Simulation summary

| Crystal | Symmetry | System | Functional | Result |
|---|---|---|---|---|
| KGaSe2 | C2/c | temperature: 300 | Boltzmann equation in PET-OMAD, on a structure that the potential relaxed and DFT didn't | proportion of lattice thermal conductivity due to interband phonon tunnelling at 300 K (Boltzmann transport, machine-learned interatomic potential) 15 %; four-phonon scattering fraction for heat-carrying phonons at 300 K (BTE, MLIP) 18 %; phonon MFP at 50% of cumulative κL at 300 K from the Boltzmann transport equation with an MLIP 4.5 nm |
| PtGeO4 | P2/m, no. 10 | temperature: 300 | Boltzmann equation in PET-MAD, on a structure that the potential relaxed and DFT didn't | proportion of lattice thermal conductivity due to interband phonon tunnelling at 300 K (Boltzmann transport, machine-learned interatomic potential) 1 %; four-phonon scattering fraction for heat-carrying phonons at 300 K (BTE, MLIP) 9 %; phonon MFP at 50% of cumulative κL at 300 K from the Boltzmann transport equation with an MLIP 51.4 nm |
| CsPdTe2 | C2/m | temperature: 300 | Boltzmann equation in PET-MAD, on a structure that the potential relaxed and DFT didn't | proportion of lattice thermal conductivity due to interband phonon tunnelling at 300 K (Boltzmann transport, machine-learned interatomic potential) 34 %; four-phonon scattering fraction for heat-carrying phonons at 300 K (BTE, MLIP) 12 %; phonon MFP at 50% of cumulative κL at 300 K from the Boltzmann transport equation with an MLIP 4.2 nm; MLIP lattice thermal conductivity in the a direction at 300 K from the phonon BTE 0.31 W/(m·K); BTE-calculated LTC along the b axis at 300 K using a machine-learning force field (MLFF) 0.16 W/(m·K); lattice thermal conductivity along the c axis at 300 K (BTE, MLIP) 0.34 W/(m·K) |
| RbCd4P3 (rubidium cadmium phosphide) | P4/mmm, no. 123 | temperature: 300 | Boltzmann equation in PET-MAD, on a structure that the potential relaxed and DFT didn't | proportion of lattice thermal conductivity due to interband phonon tunnelling at 300 K (Boltzmann transport, machine-learned interatomic potential) 12 %; four-phonon scattering fraction for heat-carrying phonons at 300 K (BTE, MLIP) 16 %; phonon MFP at 50% of cumulative κL at 300 K from the Boltzmann transport equation with an MLIP 8.1 nm |
| La2ZnSiO6 | R-3, no. 148 | temperature: 300, grain: 20 | Boltzmann equation in PET-MAD, on a structure that the potential relaxed and DFT didn't | proportion of lattice thermal conductivity due to interband phonon tunnelling at 300 K (Boltzmann transport, machine-learned interatomic potential) 18 %; four-phonon scattering fraction for heat-carrying phonons at 300 K (BTE, MLIP) 12 %; phonon MFP at 50% of cumulative κL at 300 K from the Boltzmann transport equation with an MLIP 2.2 nm; mean phonon thermal conductivity κph at 300 K and 20 nm grain size from the Boltzmann transport equation with a machine-learned interatomic potential 2.33 W/(m·K) |
| CdSnF6 (cadmium tin fluoride) | R-3, no. 148 | temperature: 300 | Boltzmann equation in PET-MAD, on a structure that the potential relaxed and DFT didn't | proportion of lattice thermal conductivity due to interband phonon tunnelling at 300 K (Boltzmann transport, machine-learned interatomic potential) 13 %; four-phonon scattering fraction for heat-carrying phonons at 300 K (BTE, MLIP) 24 %; phonon MFP at 50% of cumulative κL at 300 K from the Boltzmann transport equation with an MLIP 11.0 nm |
| CdTeO3 | Pnma, no. 62 | temperature: 300 | Boltzmann equation in PET-MAD, on a structure that the potential relaxed and DFT didn't | proportion of lattice thermal conductivity due to interband phonon tunnelling at 300 K (Boltzmann transport, machine-learned interatomic potential) 11 %; four-phonon scattering fraction for heat-carrying phonons at 300 K (BTE, MLIP) 7 %; phonon MFP at 50% of cumulative κL at 300 K from the Boltzmann transport equation with an MLIP 11.5 nm |
| RbNa2AuO2 (rubidium sodium gold oxide) | Pnnm, no. 58 | temperature: 300 | Boltzmann equation in PET-MAD, on a structure that the potential relaxed and DFT didn't | proportion of lattice thermal conductivity due to interband phonon tunnelling at 300 K (Boltzmann transport, machine-learned interatomic potential) 8 %; four-phonon scattering fraction for heat-carrying phonons at 300 K (BTE, MLIP) 12 %; phonon MFP at 50% of cumulative κL at 300 K from the Boltzmann transport equation with an MLIP 10.9 nm |